compound, symmetry, method, result
monoclinic Ag3Ga2, #12, HSE12s, conventional cell volume (Z = 2) 185.3 Å³; volume per atom 18.53 Å³
orthorhombic Mg2La3Sn, #65, SG4, conventional cell volume 354.7 Å³; number of atoms in the cell 12
orthorhombic AuGaHfO3, #61, r2SCAN meta-GGA, conventional cell volume (48 atoms) 637.9 Å³
Rb3ScNp2Te6, C2/m, r2SCAN+rVV10, volume of the unit cell 890.2 Å³; number of formula units Z 2
trigonal SnGe5, #156, GFN1-xTB (tight binding), unit cell volume 153.5 Å³; number of atoms in the cell 6
tetragonal V3Mo2Ru, #123, r2SCAN meta-GGA, conventional cell volume 83.94 Å³; number of formula units Z 1
orthorhombic Pb2AlNbO6, #25, r2SCAN meta-GGA, unit cell volume (10 atoms) 123.1 Å³; volume per atom 12.31 Å³
tetragonal Pb2ZrNbO6, #123, DFT (PBE), volume of the unit cell (Z = 1) 141.6 Å³
hexagonal CoBe3, #194, r2SCAN meta-GGA, conventional cell volume 65.36 Å³; number of atoms in the cell 8
SrCa2PbTe4, P2/m, HSE06 hybrid DFT, volume of the conventional unit cell (8 atoms) 275.2 Å³; volume per atom 34.40 Å³
tetragonal Sc2OsCu, #123, r2SCAN meta-GGA, volume of the unit cell 67.34 Å³; number of formula units Z 1
Ho5Fe3Al2, I213, DFT (PBE), volume of the conventional unit cell 824.4 Å³; number of formula units Z 4; volume per atom 20.61 Å³
Mn3Zn11, Immm, MACE-MPA-0 (machine-learned potential), cell volume V (28 atoms) 418.1 Å³
hexagonal Sc2Rh3Sn3, #193, DFT (PBE), conventional cell volume (16 atoms) 311.8 Å³
tetragonal Ba2Sc2O5, #123, TM, unit cell volume (9 atoms) 141.5 Å³
tetragonal ScYN2, #123, DFT (PBEsol), cell volume V 51.31 Å³; number of formula units Z 1
rhombohedral KRbCu2O3, #166, MACE-MPA-0 (machine-learned potential), "cell volume V (hexagonal axes, 21 atoms) 536.5 Å³"
Hf2ZrSnO8, P-42m, HSE06 hybrid DFT, cell volume V 131.5 Å³; number of formula units Z 1
Li2CrZrS4, P2/m, r2SCAN meta-GGA, cell volume V 138.0 Å³; number of formula units Z 1
Cd3ZnSe4, P-43m, PBE+D3(BJ), volume of the unit cell 214.8 Å³; number of formula units Z 1
tetragonal NiZnAl4, #97, r2SCAN meta-GGA, volume of the conventional unit cell 173.8 Å³; number of formula units Z 2
NiAs-type FeTe, -, DFT (PBE), volume of the conventional unit cell (Z = 2) 74.01 Å³; volume per atom 18.50 Å³
NaNbO3, Amm2, DFT (PBE), unit cell volume 127.6 Å³; number of formula units Z 2
monoclinic Ta2Al3, #12, r2SCAN meta-GGA, unit cell volume (Z = 2) 164.1 Å³